DFT results

La2ThO4Te (P4/mmm); r2SCAN meta-GGA; net magnetic moment 0.00 μB/formula unit
Ca2MnI6 (calcium manganese iodide) (R-3); PBEsol+SOC (remark: other calculations of this phase find no net moment); net magnetic moment 5.00 μB/formula unit
K2AgAs (potassium silver arsenide) (Cmcm); r2SCANh; net magnetic moment 0.00 μB/formula unit
Ca3Co3Sb4 (calcium cobalt antimonide) (I-42d); GGA-PBE; net magnetic moment 0.47 μB/formula unit
Ni-Cu compound Ni5Cu (P-6m2); r2SCAN meta-GGA (remark: other calculations of this phase find no net moment); net magnetic moment 3.61 μB/formula unit
L21 TmCu2In; GGA-PBEsol (remark: other calculations of this phase find no net moment); net magnetic moment 1.48 μB/formula unit
BaAgCrTe3 (barium silver chromium telluride) (P2_1/m); r2SCAN meta-GGA (remark: other calculations of this phase find no net moment); net magnetic moment 3.0 μB/formula unit
Pb4GeTe5 (R-3m); optB86b-vdW; net magnetic moment 0.00 μB/formula unit